| compound | symmetry | method | shear modulus [GPa] | modulus of elasticity in tension [GPa] |
|---|---|---|---|---|
| U2O5 | C2/m | r²SCAN+U | 57.1 | 155 |